Calculated properties

Compound	Symmetry	Method	First moment of the normalized magnesium partial phonon density of states [cm^-1]	First moment of the normalized indium partial phonon density of states [cm^-1]	First moment of the normalized phosphorus partial phonon density of states [cm^-1]
hexagonal In2MgP2	P6_3/mmc	r²SCAN	168	113	233